Calculated properties

MnAl2TiO6 (space group No. 146)
functional: r²SCAN+U and HSE06
elastic modulus c15: 5.3 GPa

RbNaSeO3 (space group P-3m1)
functional: r2SCAN meta-GGA
elastic modulus c11: 78.8 GPa
elastic modulus c12: 23.8 GPa
elastic modulus c13: 8.7 GPa
elastic modulus c33: 79.4 GPa
elastic modulus c44: 9.8 GPa
elastic modulus c14: -2.0 GPa

Y4AgSeS2 (space group No. 10)
functional: r2SCAN meta-GGA
elastic modulus c11: 126 GPa
elastic modulus c12: 46.2 GPa
elastic modulus c13: 68.6 GPa
elastic modulus c22: 135 GPa
elastic modulus c23: 70.2 GPa
elastic modulus c33: 105 GPa

Sr6Bi2O11 (space group No. 1)
functional: r2SCAN meta-GGA
elastic modulus c11: 131 GPa
elastic modulus c12: 61.3 GPa
elastic modulus c13: 57.0 GPa
elastic modulus c22: 139 GPa
elastic modulus c23: 55.0 GPa
elastic modulus c33: 178 GPa